DFT results

Crystal & Space group & Theory & Result \\
\hline
BaZnIn4 & Cmcm & DFT (PBEsol) & unit cell volume 624.9 Å³; number of atoms in the cell 24; volume per atom 26.04 Å³ \\
IrNaS6Sn2 & C2/m, no. 12 & DFT (PBE) & unit cell volume (Z = 2) 499.0 Å³; volume per atom 24.95 Å³ \\